Crystal, Space group, Method, Unit cell volume (8 atoms) [Å³]
B₄PN₃, "P4̄3m, No. 215", revPBE+D3(BJ), 57.09